We ran r²SCAN on Cu4CaAs2 in P42/mnm and found that its magnitude of the Cu quadrupole coupling constant is 5.56 MHz, its highest Cu NQR frequency is 2.78 MHz, its principal component of the electric field gradient at the arsenic site is -14.0 ×10²¹ V/m², its As-site field-gradient asymmetry parameter is 0.58, its magnitude of the As quadrupole coupling constant is 105 MHz and its highest As NQR frequency is 55.6 MHz.
We ran HSE06 on Nb substituting for Mo (site 1 of 3) in TiMo3Al12 in Cm (1 in 6) and found that its substitution energy E_sub is -0.27 eV.
When Al2La6O in Fm-3m (+0.75% uniaxial strain along [110]) is calculated with HISS, the mean density of states in a window of roughly ±0.2 eV centred on EF is 0.713 states/eV per atom, the strain energy is 0.346 meV atom⁻¹ and the axial stress under uniaxial loading (tensile positive) is 0.508 GPa.
When NbMoS4 in Pmma is calculated with r²SCAN+D3(BJ), the mean density of states in a window of roughly ±0.4 eV centred on EF is 0.485 states/eV per atom and the energy per atom referenced to the Pmmn atomic arrangement is 1.009 meV atom⁻¹.
When Ga8Ag2Rh in C2/m is calculated with r²SCAN, the density of electronic states at εF is 0.27 per eV per atom.
We ran HSE06 on NiLaO4 in P-1 (+2% uniaxial strain along [001]) and found that its highest spin magnetic moment among all atomic sites is 0.902 μ_B, its strain energy is 2.035 meV atom⁻¹ and its axial stress under uniaxial loading (tensile positive) is 2.681 GPa.
We ran HSE06 on C16H12N2 in P21/c and found that its calculated E_gap is 4.48 eV.
When Sc12HfIn3 in P4/mmm is calculated with r²SCAN, the net magnetization is 0.35 μB/atom.
When C17H11Cl2N3O in P-1 is calculated with HSE06, the calculated E_gap is 3.11 eV.
We ran r²SCAN on Ag5PdSc6 in Cmmm and found that its ρλ figure of merit along the worst transport axis is 13.9 ×10⁻¹⁶ Ω m².
When Li2AgMg2In3S8 in P-4 is calculated with r²SCAN, the net magnetization is 0.00 μB/atom.
We ran r²SCAN+rVV10 with HSE06 band edges on the CoSn2(110)/PtF4(010) contact (remark: this method failed a lab check: a barrier's change between two metals on one substrate) and found that its Schottky barrier to the conduction band is 1.76 eV and its Schottky barrier to the valence band is 1.54 eV.
We ran GW (G0W0@r²SCAN) on beta-Ga2O3 in C2/m (start: r²SCAN) and found that its calculated E_gap is 4.95 eV. When it is measured, the band gap is 4.9 eV (bulk).
When Pt3Rh3Mn2 in Pmmm is calculated with r²SCAN, the calculated E_gap is 0.00 eV.
When Co12LaB6 in R-3m is calculated with LDA, the mean density of states in a window of roughly ±0.4 eV centred on EF is 0.931 states/eV per atom, the spin polarisation near the Fermi level is -16.24 % and the highest spin magnetic moment among all atomic sites is 0.686 μ_B. As measured, Co12LaB6 (R-3m) has an ordered moment of 0.84 μB (for Co, 2 K, 18h site, conical structure, neutron diffraction).
When C6H12MnN8O2 in C2/c is calculated with r²SCAN+rVV10 and HSE06, the frequency of the strongest IR mode is 2127 1/cm, the IIR of the strongest band is 4387 km/mol, the total integrated IR intensity is 17326 km/mol and the wavenumber of the highest-lying longitudinal polar phonon is 3381 1/cm.